Simulation summary

[r2SCAN+rVV10 with HSE06 band edges] Ta2PdS6 (space group C2/m), Ta on Pd's site, in the growth that favours it most (remark: further charges may be stable): energy of formation for net charge +1 with the electron chemical potential at the VBM = 2.00 eV, energy of formation for net charge 0 with the electron chemical potential at the VBM = 2.29 eV
[DFT (r2SCAN)] Zr2InC MAX phase (space group P6_3/mmc): absolute value of eQV_zz/h at the indium nucleus = 506 MHz, In NQR frequency ν_NQR (highest line) = 84.4 MHz, EFG Vzz (C) = 0.19 ×10²¹ V/m², EFG asymmetry parameter η at the C site = 0.00
[r2SCAN+rVV10] non-crystalline GeSe (atomic ratio Ge:Se = 42:58) (remark: a learned potential made the glass): electronic dielectric constant = 8.51, ε_static = 16.4
[HSE06 with spin–orbit coupling] SrAgScSe3 (space group P21/m): intrinsic conductivity per unit relaxation time (σ/τ) at T = 900 K = 0.00093 ×10¹⁸ per Ω m s